DFT results

NaInSi2O6 (C2/c) was studied in hybrid DFT (HSE06), where its computed Eg equals 5.59 eV.

Within r²SCAN+U+rVV10, monoclinic Cu2CoBr5 (Cm) is found to have a computed Eg of 0.00 eV.

Within hybrid DFT (HSE06), triclinic CuNiSe2 (P-1) is found to have a computed Eg of 0.00 eV.

Within hybrid DFT (HSE06), monoclinic Mg5NbO6 (C2/m) (remark: doubtful: a missing or small moment may come from starting with too little spin, or none) is found to have a computed Eg of 0.00 eV.

tetragonal CsKMg2As2 (P4mm) was studied in ωB97X, where its computed Eg equals 5.63 eV.

Within GW (G0W0@r²SCAN), monoclinic Ag2CdSiTe3Se (Cm) is found to have a computed Eg of 1.25 eV.

LaSmTa2O8 (P21) was studied in hybrid DFT (HSE06) (remark: 4f levels left out), where its computed Eg equals 5.17 eV.

Au3Cu (I4/mmm) was studied in DFT (LDA), where its computed Eg equals 0.00 eV. Measurements on Au3Cu (ordered L1_2, Pm-3m) find a band gap of 0 eV (metallic, no gap).

Cd2Hg2SeS3 (C2) was studied in TASK, where its computed Eg equals 1.28 eV.

Within hybrid DFT (HSE06), cubic Tl6MnCl8 (Fm-3m) is found to have a computed Eg of 3.22 eV.

orthorhombic ScTaO4 (Pnc2) was studied in hybrid DFT (HSE06), where its computed Eg equals 5.27 eV.

the cubic RuPdP(110) surface (F-43m) (3.9 Å film) was studied in optB88-vdW, where its computed Eg equals 0.00 eV.

Within DFT (LDA), rhombohedral SrMgAsI (R-3m) is found to have a computed Eg of 1.67 eV.

Within hybrid DFT (HSE06), a random alloy of Ta2V0.5Mg0.5O6 (P42/mnm) is found to have a computed Eg of 1.62 eV.

Within DFT (LDA), LiInTe2 (Pnnm) is found to have a computed Eg of 0.22 eV. In the lab, LiInTe2 (chalcopyrite, I-42d) shows a band gap of 1.46 eV.

orthorhombic MnNiSeS (Pmm2) was studied in PBEsol+DMFT, where its computed Eg equals 0.00 eV.

chalcopyrite AgInTe2 was studied in hybrid DFT (HSE06), where its computed Eg equals 0.96 eV. In experiments on AgInTe2 (I-42d), the band gap is 1.0 eV (bulk).

hexagonal HfWN2 (P-6) (-1.6% biaxial strain in the (10-10) plane) was studied in hybrid DFT (HSE06), where its computed Eg equals 0.00 eV.

monoclinic Ba2BiSbO6 (C2/m) was studied in hybrid DFT (HSE06), where its computed Eg equals 2.86 eV.

Within hybrid DFT (HSE06), tetragonal LaRhTl4Si2 (P4/mmm) is found to have a computed Eg of 0.00 eV.

Within SOGGA, orthorhombic AgAlS2 (Amm2) (on the lattice of AgAlSe2) (remark: doubtful: a control may not isolate what it is meant to, or may not be quite as described) is found to have a computed Eg of 0.50 eV. In the lab, unstrained AgAlS2 (chalcopyrite, I-42d) shows a band gap of 3.13 eV.

Ba2O(SO4) (C2/m) was studied in GW (G0W0@r²SCAN), where its computed Eg equals 5.73 eV.

tetragonal K3Hg2Cl2F5 (I4/mmm) was studied in hybrid DFT (HSE06), where its computed Eg equals 3.02 eV.

Within DFT (PBEsol), rhombohedral SnB2TiSe6 (R-3) is found to have a computed Eg of 0.15 eV.